DFT results

| formula | symmetry | theory | 45 component of the elastic stiffness tensor in Voigt notation [GPa] | 46 component of the elastic stiffness tensor in Voigt notation [GPa] | 56 component of the elastic stiffness tensor in Voigt notation [GPa] |
|---|---|---|---|---|---|
| triclinic C16H20FeN14S2 | No. 2 | r2SCAN+rVV10 | 4.4 | -2.1 | -0.9 |